ThNH (space group F-43m); r2SCAN; mean Bader charge (Th): 2.43 e; mean Bader charge (N): -1.77 e; mean Bader charge (H): -0.65 e